Within GGA-PBEsol, HgCd2Sn2Te5 (Imm2) is found to have a unit-cell volume of 569.9 Å³ and a number of atoms in the cell of 20.